* Mn2HgO4 [I41/a, tetragonal]: r²SCAN+U unit cell volume 343.8 Å³, number of formula units Z 4